Calculated properties

Calculations on Ba1 Eu1 Li1 O3 [Cmcm, No. 63] with r²SCAN yield a per-atom electron population of the occupied O(2p) states of 5.1 and an O 2p-band center vs. VBM (occupied states) of -2.25 eV.
With r2SCAN+rVV10, we obtain for C4H12Cu2F4N2O4 [C2/c, No. 15] a C46 of 2.0 GPa.
With r²SCAN, we obtain for Eu1 F6 Si1 [R-3m, No. 166] an electron density-of-states effective mass of 0.31 mₑ, a CB effective density of states at 300 K of 4.4e+18 cm^-3, a CB1–CB2 separation within the CBM spin channel of 1.70 eV, an energy separation to the opposite-spin conduction band minimum of 0.38 eV and a ΔE to next VB (same spin) of 0.00 eV.
With r²SCAN, we obtain for Ba2 Bi1 Cu3 O6 [P4/mmm, No. 123] a net spin moment of 0.00 μB per atom.
With HSE, we obtain for ordered CdSe0.8S0.2 [I-4, No. 82] a computed energy gap of 1.63 eV.
With r²SCAN, we obtain for C1 F1 La2 [R-3m, No. 166] a mean net atomic charge of La from Bader analysis of 1.49 e, a mean net atomic charge of C from Bader analysis of -2.07 e and a mean net atomic charge of F from Bader analysis of -0.91 e.
Calculations on Ga1 La4 Mg3 [R-3m, No. 166] (+3% uniaxial deformation along [1-100], cell otherwise fixed) with r²SCAN (remark: without LO-TO splitting) yield a highest Γ-point phonon frequency of 200 cm^-1.
Calculations on Al1 As2 Ga2 N1 [I-4m2, No. 119] (under 2.5 GPa) with PET-OMat-S (machine-learned potential) yield a lowest zone-center optical phonon frequency (negative if imaginary) of 73.04 cm^-1.
Calculations on a neutral F interstitial in FrIBrCl [R3m] (32-atom cell) with HSE yield a maximum host-atom displacement of 0.379 angstrom.
With r2SCAN+rVV10, we obtain for ordered HgBr0.5Cl0.5 [I4mm, No. 107] a per-atom electron population of the occupied Hg(5d) states of 9.9, a Hg 5d-band center vs. VBM (occupied states) of -5.49 eV, a per-atom electron population of the occupied Br(4p) states of 5.6, a Br 4p-band center vs. VBM (occupied states) of -1.99 eV, a per-atom electron population of the occupied Cl(3p) states of 5.7 and a Cl 3p-band center vs. VBM (occupied states) of -2.20 eV.
With r2SCAN+rVV10, we obtain for Br1 Ca1 H1 [P4/nmm, No. 129] (at a temperature of 300 K) a phonon frequency below which 50% of the heat is carried for a grain size of 100 nm of 76 cm^-1 and a phonon frequency below which 90% of the heat is carried for a grain size of 100 nm of 175 cm^-1.
Calculations on C4H12N14O2 [P2_1/c, No. 14] with r2SCAN+rVV10 yield an electron band mass of 19.00 mₑ.